| Crystal | Symmetry | Theory | Vzz(Fr) [×10²¹ V/m²] | Asymmetry parameter of the electric field gradient at Fr | Vzz(Mo) [×10²¹ V/m²] | Asymmetry parameter of the electric field gradient at Mo | Mo NQCC (absolute value) [MHz] | Highest pure quadrupole resonance frequency of molybdenum [MHz] |
|---|---|---|---|---|---|---|---|---|
| FrMo(SO4)2 | P-3 | r2SCAN+U | 10.2 | 0.00 | -1.61 | 0.00 | 0.857 | 0.257 |